{"formula": "Pd3Pt4In", "sg": "C2/m", "xc": "DFT (r2SCAN)", "absorptive part of the interband relative permittivity at 0.5 eV": 136, "absorptive part of the interband relative permittivity at 0.75 eV": 69, "absorptive part of the interband relative permittivity at 1 eV": 48, "absorptive part of the interband relative permittivity at 1.25 eV": 37, "absorptive part of the interband relative permittivity at 1.5 eV": 30, "absorptive part of the interband relative permittivity at 2 eV": 20}
{"formula": "rhombohedral VW2Mo2 intermetallic", "sg": "R-3m", "xc": "DFT (r2SCAN)", "absorptive part of the interband relative permittivity at 0.5 eV": 27, "absorptive part of the interband relative permittivity at 0.75 eV": 24, "absorptive part of the interband relative permittivity at 1 eV": 37, "absorptive part of the interband relative permittivity at 1.25 eV": 37, "absorptive part of the interband relative permittivity at 1.5 eV": 32, "absorptive part of the interband relative permittivity at 2 eV": 26}
{"formula": "cubic Ca4Rh intermetallic", "sg": "Pm-3m", "xc": "DFT (r2SCAN)", "absorptive part of the interband relative permittivity at 0.5 eV": 36, "absorptive part of the interband relative permittivity at 0.75 eV": 30, "absorptive part of the interband relative permittivity at 1 eV": 30, "absorptive part of the interband relative permittivity at 1.25 eV": 19, "absorptive part of the interband relative permittivity at 1.5 eV": 11, "absorptive part of the interband relative permittivity at 2 eV": 9.7}
{"formula": "trigonal yttrium magnesium gallium germanide (YMgGaGe2)", "sg": "P3m1", "xc": "DFT (r2SCAN)", "absorptive part of the interband relative permittivity at 0.5 eV": 11, "absorptive part of the interband relative permittivity at 0.75 eV": 10, "absorptive part of the interband relative permittivity at 1 eV": 19, "absorptive part of the interband relative permittivity at 1.25 eV": 22, "absorptive part of the interband relative permittivity at 1.5 eV": 23, "absorptive part of the interband relative permittivity at 2 eV": 19}
{"formula": "orthorhombic LaPtSn3 intermetallic", "sg": "Cmmm", "xc": "DFT (r2SCAN)", "absorptive part of the interband relative permittivity at 0.5 eV": 27, "absorptive part of the interband relative permittivity at 0.75 eV": 32, "absorptive part of the interband relative permittivity at 1 eV": 27, "absorptive part of the interband relative permittivity at 1.25 eV": 28, "absorptive part of the interband relative permittivity at 1.5 eV": 24, "absorptive part of the interband relative permittivity at 2 eV": 21}
{"formula": "tetragonal cesium silver bromide (Cs3Ag2Br6)", "sg": "I4/mmm", "xc": "r2SCAN+rVV10", "absorptive part of the interband relative permittivity at 3 eV": 0.01, "absorptive part of the interband relative permittivity at 5 eV": 1.0}
{"formula": "rhombohedral Ba2AuAl intermetallic", "sg": "R3m", "xc": "r2SCAN+rVV10", "absorptive part of the interband relative permittivity at 3 eV": 3.0, "absorptive part of the interband relative permittivity at 5 eV": 4.6}
{"formula": "trigonal potassium silver gold chloride (K3AgAu2Cl9)", "sg": "P-3m1", "xc": "r2SCAN+rVV10", "absorptive part of the interband relative permittivity at 3 eV": 0.46, "absorptive part of the interband relative permittivity at 5 eV": 2.3}
{"formula": "tetragonal Ag4Zn5 intermetallic", "sg": "I4/mmm", "xc": "DFT (r2SCAN)", "absorptive part of the interband relative permittivity at 0.5 eV": 34, "absorptive part of the interband relative permittivity at 0.75 eV": 18, "absorptive part of the interband relative permittivity at 1 eV": 11, "absorptive part of the interband relative permittivity at 1.25 eV": 7.2, "absorptive part of the interband relative permittivity at 1.5 eV": 13, "absorptive part of the interband relative permittivity at 2 eV": 11}
{"formula": "monoclinic Sr5Cu2Zn5 intermetallic", "sg": "C2/m", "xc": "DFT (r2SCAN)", "absorptive part of the interband relative permittivity at 3 eV": 5.2, "absorptive part of the interband relative permittivity at 5 eV": 2.7}
{"formula": "cubic tantalum aluminum nitride (Ta3Al2N)", "sg": "P4132", "xc": "DFT (r2SCAN)", "absorptive part of the interband relative permittivity at 0.5 eV": 106, "absorptive part of the interband relative permittivity at 0.75 eV": 50, "absorptive part of the interband relative permittivity at 1 eV": 42, "absorptive part of the interband relative permittivity at 1.25 eV": 30, "absorptive part of the interband relative permittivity at 1.5 eV": 22, "absorptive part of the interband relative permittivity at 2 eV": 24}
{"formula": "tetragonal CaSbSe2F", "sg": "P4/nmm", "xc": "r2SCAN+rVV10", "absorptive part of the interband relative permittivity at 3 eV": 4.0, "absorptive part of the interband relative permittivity at 5 eV": 3.3}
{"formula": "monoclinic barium gold indium germanide (Ba2Au6InGe)", "sg": "C2/m", "xc": "DFT (r2SCAN)", "absorptive part of the interband relative permittivity at 0.5 eV": 74, "absorptive part of the interband relative permittivity at 0.75 eV": 51, "absorptive part of the interband relative permittivity at 1 eV": 40, "absorptive part of the interband relative permittivity at 1.25 eV": 30, "absorptive part of the interband relative permittivity at 1.5 eV": 21, "absorptive part of the interband relative permittivity at 2 eV": 13}
{"formula": "monoclinic V2Mo intermetallic", "sg": "C2/m", "xc": "DFT (r2SCAN)", "absorptive part of the interband relative permittivity at 0.5 eV": 77, "absorptive part of the interband relative permittivity at 0.75 eV": 40, "absorptive part of the interband relative permittivity at 1 eV": 30, "absorptive part of the interband relative permittivity at 1.25 eV": 29, "absorptive part of the interband relative permittivity at 1.5 eV": 29, "absorptive part of the interband relative permittivity at 2 eV": 28}
{"formula": "tetragonal strontium iridium gold germanide (Sr2Ir3AuGe4)", "sg": "P-4m2", "xc": "DFT (r2SCAN)", "absorptive part of the interband relative permittivity at 3 eV": 8.0, "absorptive part of the interband relative permittivity at 5 eV": 6.1}
{"formula": "MoSb", "sg": "P4/nmm", "xc": "r2SCAN+rVV10", "absorptive part of the interband relative permittivity at 0.5 eV": 1.6, "absorptive part of the interband relative permittivity at 0.75 eV": 6.0, "absorptive part of the interband relative permittivity at 1 eV": 13, "absorptive part of the interband relative permittivity at 1.25 eV": 20, "absorptive part of the interband relative permittivity at 1.5 eV": 29, "absorptive part of the interband relative permittivity at 2 eV": 33}
{"formula": "Ni2PtSe6", "sg": "C2/m", "xc": "r2SCAN+rVV10", "absorptive part of the interband relative permittivity at 3 eV": 11, "absorptive part of the interband relative permittivity at 5 eV": 4.8}
{"formula": "orthorhombic Zr5C4N", "sg": "Immm", "xc": "DFT (r2SCAN)", "absorptive part of the interband relative permittivity at 3 eV": 10, "absorptive part of the interband relative permittivity at 5 eV": 11}
{"formula": "tetragonal zirconium titanium nitride (Zr4TiN5)", "sg": "I4/m", "xc": "DFT (r2SCAN)", "absorptive part of the interband relative permittivity at 3 eV": 1.4, "absorptive part of the interband relative permittivity at 5 eV": 5.1}
{"formula": "Ba2ZnGe", "sg": "P21/m", "xc": "DFT (r2SCAN)", "absorptive part of the interband relative permittivity at 3 eV": 9.1, "absorptive part of the interband relative permittivity at 5 eV": 4.8}
{"formula": "La6Mg2FeCo", "sg": "R3m", "xc": "DFT (r2SCAN)", "absorptive part of the interband relative permittivity at 0.5 eV": 76, "absorptive part of the interband relative permittivity at 0.75 eV": 48, "absorptive part of the interband relative permittivity at 1 eV": 36, "absorptive part of the interband relative permittivity at 1.25 eV": 23, "absorptive part of the interband relative permittivity at 1.5 eV": 17, "absorptive part of the interband relative permittivity at 2 eV": 16}
{"formula": "ScTiIr2", "sg": "P4/mmm", "xc": "DFT (r2SCAN)", "absorptive part of the interband relative permittivity at 0.5 eV": 13, "absorptive part of the interband relative permittivity at 0.75 eV": 17, "absorptive part of the interband relative permittivity at 1 eV": 17, "absorptive part of the interband relative permittivity at 1.25 eV": 20, "absorptive part of the interband relative permittivity at 1.5 eV": 23, "absorptive part of the interband relative permittivity at 2 eV": 28}
{"formula": "La2IrPd", "sg": "P21/m", "xc": "DFT (r2SCAN)", "absorptive part of the interband relative permittivity at 3 eV": 14, "absorptive part of the interband relative permittivity at 5 eV": 9.2}
{"formula": "orthorhombic tantalum copper silicide (Ta2CuSi)", "sg": "Amm2", "xc": "DFT (r2SCAN)", "absorptive part of the interband relative permittivity at 3 eV": 14, "absorptive part of the interband relative permittivity at 5 eV": 12}